DFT results

At the r2SCAN+U level, MoReO6 (Fm-3m) shows a unit cell volume (Z = 4) of 427.5 Å³ and a volume per atom of 13.36 Å³.